Computed values

yttrium monocarbide in Cmcm, orthorhombic / r2SCAN meta-GGA / length of lattice vector a: 3.394 angstrom / unit-cell parameter b: 12.96 angstrom / unit cell dimension c: 2.938 angstrom / crystallographic density Dx: 5.186 g/cm³ / nearest-neighbor distance averaged over all atoms: 2.092 angstrom / shortest Y–X distance (X any atom): 2.512 angstrom
PtAgF4 (platinum silver fluoride) in Fmmm, orthorhombic, Hg_Ag, site fraction 1/4 / GGA-PBEsol / length of lattice vector a: 8.038 angstrom / unit-cell parameter b: 8.063 angstrom / unit cell dimension c: 10.48 angstrom / mean dopant-site bond length (CN = 8): 2.412 angstrom / ΔV/V (per-atom volumes): 0.664 %